DFT results

Y5Al2Se2 (yttrium aluminum selenide) [Cmce]
functional: r2SCAN
volume: 25 Å³ per atom

Cs2GeF2Cl4 [I4/mmm], pressurized to 1 GPa
functional: optB88-vdW
volume: 25 Å³ per atom